DFT results

monoclinic PScSe4 (space group C2/m); HSEsol; net moment 0.00 μB/atom
wurtsalt N2ZnZr, N vacancy, 1c site (2/3, 1/3, 0.19); r²SCAN with HSE06 band edges (remark: further charges may be stable); zero phonon line (electron capture at charge +2) 2.34 eV; relaxation energy (electron capture at charge +2) 0.66 eV; mean phonon energy (electron capture at charge +2) 33 meV; lower bound on the Huang Rhys factor (electron capture at charge +2) 20.2; classical barrier to nonradiative capture (electron capture at charge +2) 1.07 eV; emission peak if radiative (electron capture at charge +2) 1.68 eV